When Ge3CSi12 (Pm) is calculated with GFN1-xTB (tight binding), the volume of the conventional unit cell (Z = 1) is 334.1 Å³.
We ran DFT-r2SCAN on GeRhTa (F-43m) and found that its volume of the conventional unit cell (Z = 4) is 209.0 Å³.